Tl3CoBr5 (I4/mcm) by r²SCAN+U+rVV10 => electron effective mass for density of states calculations 3.5 m₀, effective density of states in the conduction band at room temperature 1.6e+20 per cm³, CB1–CB2 separation within the CBM spin channel 0.05 eV, valence-band hole effective mass 1.7 m₀, density-of-states mass md* for holes 5.9 m₀, effective density of states in the valence band at room temperature 3.6e+20 per cm³
Li3Mn2PaSe6 (C2/m) by r²SCAN => θCW -93 K